Simulation summary

Q: What does r2SCAN+rVV10 give for P63/mmc Zr3Al3C5(0001) on P4/nmm PrOI(001) (remark: this method failed a lab check: work of separation)?
A: The work of separation (WoS) is 0.37 J m-2.